First-principles data

r²SCAN run on Fe2CoRu intermetallic (Fm-3m) finished: unit-cell volume = 198.9 Å³, number of formula units Z = 4
PET-OMat-S+D3(BJ) (machine-learned potential) run on ordered Rb0.5K0.5Br (Fm-3m) finished: unit-cell volume = 525.7 Å³, number of atoms in the cell = 16
r²SCAN run on Y2SiO4Se (Pbcm) finished: unit-cell volume = 450.6 Å³, number of atoms in the cell = 32
r²SCAN run on GaGe3C3N (Pm) finished: unit-cell volume = 94.30 Å³, number of atoms in the cell = 8, volume per atom = 11.79 Å³